RuBe5 (space group F-43m), (111) surface by r²SCAN (remark: on the second side of (111), next to Ru) -> barrier to splitting gaseous CH4 in r2SCAN 0.78 eV, barrier to splitting adsorbed CH4 in r2SCAN 0.83 eV, transition-state energy for splitting CH4 in r2SCAN 0.78 eV